formula & symmetry & case & functional & coefficient of the T-linear term in the electronic heat capacity [mJ/(mol K²)] \\
\hline
Co$_8$NiPd & Pmmm, no. 47 & m/n superlattice, m = 1, n = 1 & PBEsol+DMFT & 154.7 \\
Ni2Ga2S5 & P63/mmc & - & PBEsol+DMFT & 12.330 \\
WTi$_3$C$_4$ & P$\bar{6}$m2, no. 187 & - & PBEsol+DMFT & 19.512 \\
AuNiO$_2$ & R$\bar{3}$m, no. 166 & - & PBEsol+DMFT & 28.412 \\